{"formula": "orthorhombic KSc2F7", "sg": "Cmmm", "case": "Va(F) defect, Wyckoff position 8q at (0.19, 0.14, 0.5)", "xc": "r2SCAN with HSE06 band edges", "remark": "further charges may be stable", "ZPL position for hole capture by a center of charge 0 [eV]": 7.23, "reorganisation energy λ for hole capture by a centre of charge 0 [eV]": 2.05, "mean phonon energy ħω for hole capture at q = 0 [meV]": 46, "lower bound to the Huang-Rhys S factor for hole capture at a centre in charge state 0": 44.4, "emission peak energy for radiative hole capture in charge state 0 [eV]": 5.18}
{"formula": "rhombohedral Y6TeS12", "sg": "R-3", "xc": "r2SCAN meta-GGA", "remark": "without LO-TO splitting", "highest phonon wavenumber at q = 0 (without LO–TO splitting) [cm^-1]": 334}
{"formula": "tetragonal YMg7", "sg": "I4/mmm", "xc": "r2SCAN meta-GGA", "smallest magnesium–magnesium separation d_min [Å]": 3.10, "nearest-neighbour Y–Mg distance [Å]": 3.25}
{"formula": "orthorhombic Sr(OH)2·H2O", "sg": "Pmc21", "xc": "r2SCAN+rVV10", "lattice vibrational free energy at 50 K [meV atom⁻¹]": 180, "lattice vibrational free energy at 100 K [meV atom⁻¹]": 179, "lattice vibrational free energy at 200 K [meV atom⁻¹]": 171, "lattice vibrational free energy at 298 K [meV atom⁻¹]": 159, "lattice vibrational free energy at 600 K [meV atom⁻¹]": 93, "lattice vibrational free energy at 1000 K [meV atom⁻¹]": -38}
{"formula": "P42/mnm RuO2(100)/Fm-3m Li2Te(110) interface, lattice match 4", "xc": "r2SCAN+rVV10", "minimum distance across the interface d_min [Å]": 1.81, "interfacial dipole shift [eV]": 0.839}
{"formula": "triclinic C13H9ClO2", "sg": "P-1", "xc": "r2SCAN+rVV10", "elastic stiffness C45 [GPa]": 0.9, "elastic stiffness C46 [GPa]": 1.1, "elastic stiffness C56 [GPa]": -0.3}
{"formula": "orthorhombic MgPd6Cu5", "sg": "Cmmm", "xc": "r2SCAN meta-GGA", "volume per atom [Å3/atom]": 13.5}
{"formula": "(100) tetragonal BaPtGa surface", "sg": "P4/nmm", "case": "film thickness 9.3 Å", "xc": "DFT (PBEsol)", "WF [eV]": 2.90}
{"formula": "orthorhombic BiNbO4", "sg": "Pbcn", "xc": "r2SCAN+rVV10", "computed band gap [eV]": 2.83, "experiment": "BiNbO4 (phase not stated): band gap 3.5 eV"}
{"formula": "tetragonal V2B", "sg": "I4/mcm", "xc": "LAK", "D(E) averaged from about 0.4 eV below to about 0.4 eV above EF [states/eV per atom]": 0.533}
{"formula": "AgCuCdSnSeS3", "sg": "P1", "case": "+1.5% biaxial strain in the (010) plane", "xc": "r2SCAN meta-GGA", "longest Sn bond length in the first coordination shell [Å]": 2.560, "ε⊥ (normal to the (010) plane) [%]": -1.889}
{"formula": "orthorhombic V16AlSi14As17", "sg": "Cmm2", "xc": "r2SCAN meta-GGA", "mass density [g/cc]": 6.04, "E_hull (compound itself excluded from the hull) [meV atom⁻¹]": 71, "energy of cohesion [eV per atom]": 4.44, "density of states at the Fermi energy [per eV per atom]": 0.16}